Calculated properties

Calculations on Zr3SnO4F6 (Fm-3m, No. 225) with r2SCAN meta-GGA yield a bulk modulus of 174 GPa.